{"formula": "triclinic Fe₂Co₁₃", "sg": "P1̄", "xc": "DFT-r2SCAN", "volume [Å³ per atom]": 10.9}
{"formula": "orthorhombic Fe₆Co₅Ir", "sg": "Immm", "xc": "DFT-r2SCAN", "electrons per atom (filled shells, Fe 3d)": 6.6, "band centre from the Fermi level (filled shells, Fe 3d) [eV]": -3.69, "electrons per atom (filled shells, Co 3d)": 7.8, "band centre from the Fermi level (filled shells, Co 3d) [eV]": -3.03, "electrons per atom (filled shells, Ir 5d)": 8.2, "band centre from the Fermi level (filled shells, Ir 5d) [eV]": -3.72}
{"formula": "C7H10N6O8S", "sg": "P-1", "xc": "r²SCAN+rVV10", "mean electron mass [electron masses]": 13.00}
{"formula": "triclinic C₂₁H₁₄N₂O₃", "sg": "P1̄", "xc": "r²SCAN+rVV10", "electrons per atom (filled shells, C 2p)": 2.6, "band centre from the valence band top (filled shells, C 2p) [eV]": -5.74, "electrons per atom (filled shells, H 1s)": 0.7, "band centre from the valence band top (filled shells, H 1s) [eV]": -6.46, "electrons per atom (filled shells, O 2p)": 4.3, "band centre from the valence band top (filled shells, O 2p) [eV]": -4.64}
{"formula": "monoclinic BaSb₂B₄O₁₂", "sg": "C2/c", "xc": "DFT-r2SCAN", "rms displacement at 298 K (Ba, a) [Å]": 0.090, "rms displacement at 298 K (Ba, b) [Å]": 0.088, "rms displacement at 298 K (Ba, c) [Å]": 0.155, "rms displacement at 298 K (Sb, a) [Å]": 0.058, "rms displacement at 298 K (Sb, b) [Å]": 0.057, "rms displacement at 298 K (Sb, c) [Å]": 0.069}
{"formula": "triclinic C₂₂H₁₀Cl₄N₂", "sg": "P1̄", "case": "at 1 GPa", "xc": "SOGGA", "mean electron mass [electron masses]": 1.79}
{"formula": "K2LaNb6Cl18", "sg": "R-3", "xc": "r²SCAN shifted to the HSE06 gap", "refractive index at long wavelengths": 2.45, "electronic permittivity": 6.01, "birefringence at long wavelengths": 0.086, "birefringence at 589 nm": 2.948, "onset of direct absorption at 1 per μm [eV]": 0.94}
{"formula": "La₃Sn₇ on top of ZnO (101̄0)", "xc": "r²SCAN with HSE06 band edges", "remark": "this method failed its lab check", "electron barrier [eV]": -0.06, "hole barrier [eV]": 2.56}